1. CdGeTeO6 (P312): DFT-PBEsol G_VRH 56.05 GPa, Hill-averaged Young's modulus 147.2 GPa, C11 286.1 GPa, C12 136.2 GPa, C13 72.07 GPa
2. YAu3O6 (C2/m): MACE-MPA-0+D3(BJ) (machine-learned potential) G_VRH 34.48 GPa, Hill-averaged Young's modulus 93.58 GPa, Poisson's ratio (Voigt–Reuss–Hill average) 0.357, longitudinal acoustic velocity (polycrystalline average) 4.119 km/s, polycrystalline shear wave velocity 1.942 km/s, θ_D from the mean sound velocity 269.4 K
3. Mn₃Fe₃Co₂ (Pmm2, no. 25), periodic 1/1 multilayer: PET-OMat-S (machine-learned potential) G_VRH 135.1 GPa, Hill-averaged Young's modulus 345.5 GPa, ω_max(Γ) of the simulation cell 301.7 cm-1, Poisson's ratio (Voigt–Reuss–Hill average) 0.279, longitudinal acoustic velocity (polycrystalline average) 6.972 km/s, polycrystalline shear wave velocity 3.860 km/s
4. B₂PAs (I4̄2d, no. 122): GFN1-xTB (tight binding) G_VRH 131.9 GPa, Hill-averaged Young's modulus 309.1 GPa, C11 293.7 GPa, C12 88.70 GPa, C13 88.90 GPa
5. Rb₂TiWN₄ (I4̄, no. 82): DFT-PBEsol (remark: doubtful: the cell is unstable against strain in DFT) G_VRH 10.68 GPa, Hill-averaged Young's modulus 30.14 GPa, C11 113.7 GPa, C12 20.06 GPa, C13 40.81 GPa, C33 79.47 GPa
6. Pb₃HgTe₄ (P1̄, no. 2), ordered P1̄ structure: GFN1-xTB (tight binding) (remark: doubtful) G_VRH 40.81 GPa, Hill-averaged Young's modulus 105.7 GPa, ω_max(Γ) of the simulation cell 156.8 cm-1, Poisson's ratio (Voigt–Reuss–Hill average) 0.295, longitudinal acoustic velocity (polycrystalline average) 3.867 km/s, polycrystalline shear wave velocity 2.085 km/s
7. Li₄CaBi₂ (R3̄m, no. 166): PET-MAD-S 1.6 (machine-learned potential) G_VRH 22.37 GPa, Hill-averaged Young's modulus 53.40 GPa, Poisson's ratio (Voigt–Reuss–Hill average) 0.193, longitudinal acoustic velocity (polycrystalline average) 3.442 km/s, polycrystalline shear wave velocity 2.122 km/s, θ_D from the mean sound velocity 244.4 K
8. AgCu (P2₁/m, no. 11): EAM (force field) G_VRH 34.15 GPa, Hill-averaged Young's modulus 94.11 GPa, Poisson's ratio (Voigt–Reuss–Hill average) 0.378, longitudinal acoustic velocity (polycrystalline average) 4.213 km/s, polycrystalline shear wave velocity 1.868 km/s, θ_D from the mean sound velocity 257.1 K
9. ZnLa₂N₂ (I4/mmm, no. 139): PET-MAD-S 1.6 (machine-learned potential) G_VRH 73.58 GPa, Hill-averaged Young's modulus 179.8 GPa, C11 175.2 GPa, C12 83.19 GPa, C13 60.46 GPa, C33 211.3 GPa
10. HfCoB3 (Cmcm): PET-OMat-S (machine-learned potential) G_VRH 190.1 GPa, Hill-averaged Young's modulus 456.7 GPa, ω_max(Γ) of the simulation cell 802.6 cm-1, Poisson's ratio (Voigt–Reuss–Hill average) 0.202, longitudinal acoustic velocity (polycrystalline average) 7.222 km/s, polycrystalline shear wave velocity 4.415 km/s
11. Ga2AlAsSe3 (Cm): PBE0-1/3 G_VRH 28.23 GPa, Hill-averaged Young's modulus 69.69 GPa, Poisson's ratio (Voigt–Reuss–Hill average) 0.234, longitudinal acoustic velocity (polycrystalline average) 4.191 km/s, polycrystalline shear wave velocity 2.468 km/s, θ_D from the mean sound velocity 280.4 K
12. MnSnN₂ (I4̄2d, no. 122): PET-OMat-S (machine-learned potential) (remark: not the ground state) G_VRH 43.75 GPa, Hill-averaged Young's modulus 117.5 GPa, C11 150.9 GPa, C12 106.5 GPa, C13 110.6 GPa, C33 168.8 GPa
13. BaSb₂As₂O₁₁ (R3̄m, no. 166): MACE-MPA-0 (machine-learned potential) G_VRH 41.43 GPa, Hill-averaged Young's modulus 105.4 GPa, C11 166.4 GPa, C12 69.51 GPa, C13 39.86 GPa, C33 98.17 GPa
14. BaNaNiF₆ (C2, no. 5): MACE-MPA-0 (machine-learned potential) (remark: doubtful) G_VRH 17.43 GPa, Hill-averaged Young's modulus 45.69 GPa, Poisson's ratio (Voigt–Reuss–Hill average) 0.311, longitudinal acoustic velocity (polycrystalline average) 4.182 km/s, polycrystalline shear wave velocity 2.192 km/s, θ_D from the mean sound velocity 284.2 K
15. ordered AgZnAl₀.₅Ga₀.₅Se₃ (P1, no. 1): PET-OMAD-S+D3(BJ) (machine-learned potential) G_VRH 20.37 GPa, Hill-averaged Young's modulus 55.34 GPa, Poisson's ratio (Voigt–Reuss–Hill average) 0.358, longitudinal acoustic velocity (polycrystalline average) 4.073 km/s, polycrystalline shear wave velocity 1.915 km/s, θ_D from the mean sound velocity 226.2 K
16. Rb₂SnGeSbBi (Cm, no. 8): PET-OMat-S+D3(BJ) (machine-learned potential) G_VRH 12.90 GPa, Hill-averaged Young's modulus 32.88 GPa, ω_max(Γ) of the simulation cell 196.2 cm-1, enthalpy of mixing ΔH_mix from the P3m1 end members Rb₂Sn₂SbBi and Rb₂Ge₂SbBi 4.165 meV/atom, Poisson's ratio (Voigt–Reuss–Hill average) 0.274, longitudinal acoustic velocity (polycrystalline average) 2.828 km/s
17. CuHg₂AlTeS₃ (P1, no. 1): DFT-PBEsol G_VRH 21.73 GPa, Hill-averaged Young's modulus 58.54 GPa, Poisson's ratio (Voigt–Reuss–Hill average) 0.347, longitudinal acoustic velocity (polycrystalline average) 3.821 km/s, polycrystalline shear wave velocity 1.850 km/s
18. CaYPTe (R3m, no. 160): DFT (LDA) G_VRH 43.62 GPa, Hill-averaged Young's modulus 106.8 GPa, C11 123.3 GPa, C12 31.92 GPa, C13 40.78 GPa, C33 107.7 GPa
19. Zr₆CuIn (Pm3̄, no. 200): PET-MAD-S 1.6 (machine-learned potential) G_VRH 46.51 GPa, Hill-averaged Young's modulus 120.7 GPa, C11 175.3 GPa, C12 61.08 GPa, C44 40.52 GPa, Poisson's ratio (Voigt–Reuss–Hill average) 0.297
20. K₂YBiS₄ (P2/m, no. 10): DFT-PBEsol G_VRH 27.07 GPa, Hill-averaged Young's modulus 67.53 GPa, Poisson's ratio (Voigt–Reuss–Hill average) 0.247, longitudinal acoustic velocity (polycrystalline average) 4.462 km/s, polycrystalline shear wave velocity 2.585 km/s
21. LaBiO₄ (C2/c, no. 15): DFT-PBEsol G_VRH 52.85 GPa, Hill-averaged Young's modulus 138.1 GPa, Poisson's ratio (Voigt–Reuss–Hill average) 0.307, longitudinal acoustic velocity (polycrystalline average) 4.939 km/s, polycrystalline shear wave velocity 2.606 km/s
22. ScAgNiGa (P6₃mc, no. 186): PET-OMat-S (machine-learned potential) G_VRH 38.91 GPa, Hill-averaged Young's modulus 103.8 GPa, C11 165.8 GPa, C12 97.85 GPa, C13 64.80 GPa, C33 155.9 GPa
23. Ba₃ZnP₂O (P4/mmm, no. 123): SevenNet-l3i5 (machine-learned potential) G_VRH 13.68 GPa, Hill-averaged Young's modulus 36.64 GPa, C11 52.35 GPa, C12 22.78 GPa, C13 24.78 GPa, C33 112.9 GPa
24. SrScAg₂ (P4/mmm, no. 123): PET-OMAD-S (machine-learned potential) G_VRH 23.69 GPa, Hill-averaged Young's modulus 61.33 GPa, C11 73.15 GPa, C12 40.05 GPa, C13 33.07 GPa, C33 88.84 GPa